With DFT (r2SCAN), we obtain for cubic SiN2 (Pa-3, no. 205) a volume of the conventional unit cell of 87.53 Å³, a number of atoms in the cell of 12 and a volume per atom of 7.294 Å³. Calculations on rhombohedral Gd6CrO12 (R-3, no. 148) with DFT (r2SCAN) yield a conventional cell volume (hexagonal axes) of 780.9 Å³, a number of formula units Z of 3 and a volume per atom of 13.70 Å³. Calculations on orthorhombic TaSi (Cmmm, no. 65) with DFT-PBEsol yield a unit cell volume (Z = 2) of 61.64 Å³ and a volume per atom of 15.41 Å³. Calculations on hexagonal Ni3AuInBi (P-6m2, no. 187) with DFT-PBEsol yield a unit cell volume of 97.13 Å³ and a number of formula units Z of 1. With HISS, we obtain for tetragonal TiNi4 (I4/m, no. 87) a cell volume V (Z = 2) of 111.3 Å³. With rev-vdW-DF2, we obtain for PbI4 (R-3m) a unit cell volume (hexagonal axes, Z = 3) of 723.6 Å³ and a volume per atom of 48.24 Å³. Calculations on ZrHfO4 (P-4m2) with MACE-MPA-0 (machine-learned potential) yield a cell volume (6 atoms) of 69.20 Å³. Calculations on Rb3LiHf11Te24 (P-1) with r²SCAN+rVV10 yield a cell volume V (Z = 2) of 2657 Å³. With TPSS, we obtain for Pt3NiAl4 (R3) a conventional cell volume (hexagonal axes, 24 atoms) of 338.3 Å³. Calculations on cubic PbTiO3 (Pm-3m) with WC yield a conventional cell volume of 60.40 Å³ and a number of atoms in the cell of 5. With DFT (r2SCAN), we obtain for rhombohedral KIn(SO4)2 (R-3, no. 148) a unit-cell volume (hexagonal axes) of 491.8 Å³ and a number of atoms in the cell of 36. With r²SCAN+rVV10, we obtain for V10Co (C2/m) a unit cell volume (22 atoms) of 280.6 Å³ and a volume per atom of 12.76 Å³.